DFT results

We ran LDA on PdAl (#59) (lattice fixed to that of NiAl) and found that its electronic DOS in a window of about ±0.2 eV centered on the Fermi energy is 0.378 states/eV per atom and its mean Fermi velocity ⟨vF⟩ is 7.377 10⁵ m/s.